First-principles data

crystal & space group & case & functional & remark & result \\
\hline
Ni$_2$HfGe & Cmcm & - & r²SCAN & - & ΔE$_{hull}$ 69 meV/atom; cohesive energy E$_c$ 5.47 eV atom⁻¹; Fermi-level density of states 0.58 per eV per atom; band value of the electronic specific heat coefficient 5.44 mJ/(mol K²); theoretical density 10.93 g/cc; formation energy E$_f$ calculated with spin–orbit coupling (SOC) -0.581 eV atom⁻¹ \\
Rb$_2$Hf$_3$OF$_{12}$ & R$\bar{3}$m & - & r²SCAN & - & S$_{vib}$ at 50 K 45 J/(mol K); S$_{vib}$ at 100 K 137 J/(mol K); S$_{vib}$ at 200 K 313 J/(mol K); S$_{vib}$ at 298 K 454 J/(mol K); S$_{vib}$ at 600 K 738 J/(mol K); S$_{vib}$ at 1000 K 961 J/(mol K) \\
Sr$_2$Pd$_3$GaSi$_4$ & P$\bar{4}$m2 & - & r²SCAN & - & ΔE$_{hull}$ 20 meV/atom; cohesive energy E$_c$ 4.39 eV atom⁻¹; Fermi-level density of states 0.35 per eV per atom; band value of the electronic specific heat coefficient 8.2 mJ/(mol K²); theoretical density 6.03 g/cc \\
Ti$_3$V$_2$N$_4$ & C2/m & - & PBEsol+DMFT & - & γ 5.823 mJ/(mol K²) \\
BaNbRhO$_6$ & P312 & (11$\bar{2}$0)-oriented surface, film thickness 7.9 Å & PBEsol+DMFT & doubtful: differences from other cells or methods may come from unequal k-meshes, smearings or other settings & γ 25.803 mJ/(mol K²) \\
Ti$_6$IrIn & Pm$\bar{3}$ & - & r²SCAN & - & ΔE$_{hull}$ 43 meV/atom; cohesive energy E$_c$ 5.07 eV atom⁻¹; Fermi-level density of states 1.16 per eV per atom; band value of the electronic specific heat coefficient 21.84 mJ/(mol K²); theoretical density 7.39 g/cc; formation energy E$_f$ calculated with spin–orbit coupling (SOC) -0.368 eV atom⁻¹ \\
GdIr$_4$B$_4$ & P4$_2$/n & - & r²SCAN & - & ΔE$_{hull}$ 0.0 meV/atom; cohesive energy E$_c$ 6.98 eV atom⁻¹; Fermi-level density of states 0.23 per eV per atom; band value of the electronic specific heat coefficient 4.77 mJ/(mol K²); theoretical density 13.99 g/cc; formation energy E$_f$ calculated with spin–orbit coupling (SOC) -0.602 eV atom⁻¹ \\
GdFeO3-type bismuth nickelate (BiNiO3) & - & - & PBEsol+DMFT & doubtful: the result may owe much to the strain of another method's geometry & γ 13.185 mJ/(mol K²) \\
BaPtPb$_3$ & I4mm & element: Ba & a learned potential, harmonic, on a structure that the potential relaxed and DFT didn't & - & upper-to-lower edge frequency ratio of the lowest phonon band gap (machine-learning potential, 1 if no gap) 1; ZPE (MLIP) 15.0 meV/atom; S$_{vib}$ (298 K, MLIP) 257.5 J/(mol K); Ba-projected average phonon frequency ⟨ω⟩ (ML potential) 70 cm-1; 1D u$_{rms}$ (Ba, 298 K, ML potential) 0.127 Å \\
Ba$_4$SeSI$_2$ & P2/m & - & r²SCAN+rVV10 & - & ΔE$_{hull}$ 1 meV/atom; cohesive energy E$_c$ 4.23 eV atom⁻¹; Fermi-level density of states 0.48 per eV per atom; band value of the electronic specific heat coefficient 9.04 mJ/(mol K²); theoretical density 5.05 g/cc; formation energy E$_f$ calculated with spin–orbit coupling (SOC) -2.025 eV atom⁻¹ \\
Sr2Mg3O5 & C2/m & - & PET-MAD, harmonic, at constant volume, on a structure that the potential relaxed and DFT didn't & - & harmonic vibrational heat capacity at T = 298 K using a machine-learning force field (MLFF) 199 J/(mol K) \\
Sc$_6$HfZr$_5$ & C2/m & - & r²SCAN & - & ΔE$_{hull}$ 99 meV/atom; cohesive energy E$_c$ 4.83 eV atom⁻¹; Fermi-level density of states 1.53 per eV per atom; band value of the electronic specific heat coefficient 43.2 mJ/(mol K²); theoretical density 5.29 g/cc; formation energy E$_f$ calculated with spin–orbit coupling (SOC) 0.085 eV atom⁻¹ \\
Eu$_3$SbBr$_3$ & Pm$\bar{3}$m & - & r²SCAN+rVV10 & - & ΔE$_{hull}$ 34 meV/atom; cohesive energy E$_c$ 4.00 eV atom⁻¹; Fermi-level density of states 0.06 per eV per atom; band value of the electronic specific heat coefficient 0.91 mJ/(mol K²); theoretical density 5.54 g/cc; formation energy E$_f$ calculated with spin–orbit coupling (SOC) -1.930 eV atom⁻¹ \\
Y$_4$Co$_3$Ni & Pmm2 & - & r²SCAN & - & ΔE$_{hull}$ 39 meV/atom; cohesive energy E$_c$ 4.56 eV atom⁻¹; Fermi-level density of states 0.45 per eV per atom; band value of the electronic specific heat coefficient 8.40 mJ/(mol K²); theoretical density 5.93 g/cc \\
SrTiNiAs$_2$ & I$\bar{4}$m2 & - & PBEsol+DMFT & - & γ 1.210 mJ/(mol K²) \\
Mg$_{24}$Zn$_4$Ni$_3$SnO$_{32}$ & I4/mmm & - & a learned potential, harmonic, on a structure that the potential relaxed and DFT didn't & - & upper-to-lower edge frequency ratio of the lowest phonon band gap (machine-learning potential, 1 if no gap) 1; ZPE (MLIP) 68.4 meV/atom; S$_{vib}$ (298 K, MLIP) 1005 J/(mol K) \\
Hf$_2$CuGa$_3$ & Cm & - & r²SCAN & - & ΔE$_{hull}$ 0.0 meV/atom; cohesive energy E$_c$ 4.68 eV atom⁻¹; Fermi-level density of states 0.33 per eV per atom; band value of the electronic specific heat coefficient 4.74 mJ/(mol K²); theoretical density 10.65 g/cc; formation energy E$_f$ calculated with spin–orbit coupling (SOC) -0.488 eV atom⁻¹ \\
zirconium monotelluride (ZrTe) & P4/nmm & - & r²SCAN+rVV10 & - & ΔE$_{hull}$ 54 meV/atom; cohesive energy E$_c$ 5.26 eV atom⁻¹; Fermi-level density of states 0.37 per eV per atom; band value of the electronic specific heat coefficient 1.76 mJ/(mol K²); theoretical density 7.19 g/cc; formation energy E$_f$ calculated with spin–orbit coupling (SOC) -1.014 eV atom⁻¹ \\
BaIrIn$_3$ & I4mm & - & r²SCAN & - & ΔE$_{hull}$ 55 meV/atom; cohesive energy E$_c$ 3.71 eV atom⁻¹; Fermi-level density of states 0.63 per eV per atom; band value of the electronic specific heat coefficient 7.40 mJ/(mol K²); theoretical density 8.33 g/cc; formation energy E$_f$ calculated with spin–orbit coupling (SOC) -0.436 eV atom⁻¹ \\
Pd4AuS & C2/c & - & r²SCAN & - & ΔE$_{hull}$ 81 meV/atom; cohesive energy E$_c$ 3.93 eV atom⁻¹; Fermi-level density of states 0.52 per eV per atom; band value of the electronic specific heat coefficient 7.38 mJ/(mol K²); theoretical density 11.34 g/cc; formation energy E$_f$ calculated with spin–orbit coupling (SOC) -0.135 eV atom⁻¹ \\
BaH$_2$TeO$_2$F$_4$ & Pmn2$_1$ & - & r²SCAN & - & S$_{vib}$ at 50 K 28 J/(mol K); S$_{vib}$ at 100 K 79 J/(mol K); S$_{vib}$ at 200 K 167 J/(mol K); S$_{vib}$ at 298 K 235 J/(mol K); S$_{vib}$ at 600 K 376 J/(mol K); S$_{vib}$ at 1000 K 490 J/(mol K) \\
La$_5$Zn$_3$ & P4/mmm & - & r²SCAN & - & ΔE$_{hull}$ 3 meV/atom; cohesive energy E$_c$ 3.27 eV atom⁻¹; Fermi-level density of states 0.85 per eV per atom; band value of the electronic specific heat coefficient 15.92 mJ/(mol K²); theoretical density 6.31 g/cc \\
IrPt$_4$Cu$_3$ & I4/mmm & - & r²SCAN & - & ΔE$_{hull}$ 50 meV/atom; cohesive energy E$_c$ 5.29 eV atom⁻¹; Fermi-level density of states 0.51 per eV per atom; band value of the electronic specific heat coefficient 9.68 mJ/(mol K²); theoretical density 17.49 g/cc; formation energy E$_f$ calculated with spin–orbit coupling (SOC) -0.091 eV atom⁻¹ \\
YIrO$_5$ & C2/c & - & r²SCAN & - & ΔE$_{hull}$ 135 meV/atom; cohesive energy E$_c$ 5.32 eV atom⁻¹; Fermi-level density of states 0.43 per eV per atom; band value of the electronic specific heat coefficient 7.07 mJ/(mol K²); theoretical density 6.18 g/cc; formation energy E$_f$ calculated with spin–orbit coupling (SOC) -1.703 eV atom⁻¹ \\